{"formula": "ScCl3·6H2O", "sg": "P21/c, No. 14", "xc": "r2SCAN+rVV10 shifted to the HSE06 gap", "static refractive index n(0)": 1.58, "ε∞": 2.51, "589 nm refractive index": 1.60, "birefringence in the long-wavelength limit": 0.095, "birefringence at 589 nm": 0.105, "Abbe number Vd": 49}
{"formula": "SnIn4Ag3", "sg": "P3m1, No. 156", "case": "Sb-on-Sn substitution, 1 out of 4", "xc": "PBEsol", "remark": "doubtful", "substitution energy E_sub [eV]": 0.2}
{"formula": "C15 Co2La", "xc": "HSE06", "softest optical mode frequency at q = 0 (negative if unstable) [1/cm]": 89.42}
{"formula": "Al contact on SiGe(110)", "xc": "r2SCAN", "interface energy per unit area [J/m^2]": 0.97}
{"formula": "SbSe2", "sg": "C2/m, No. 12", "case": "free-standing 2D crystal, 2L", "xc": "r2SCAN+D3(BJ)", "cleaving energy [J/m^2]": 0.4}
{"formula": "Li7Ba2", "sg": "C2/m", "case": "no spin", "xc": "r2SCAN+rVV10", "V/N [Å3/atom]": 31}
{"formula": "zinc blende BN", "case": "defect pair of a Si-on-B substitution and a Be-on-B substitution", "xc": "HSE06", "total magnetisation (charge state 0) [μB]": 0}
{"formula": "SrMnSb2", "sg": "P4/nmm", "case": "(100) surface, 8.7 Å film", "xc": "LDA", "remark": "not the ground state", "net magnetization [μB/atom]": 0.6}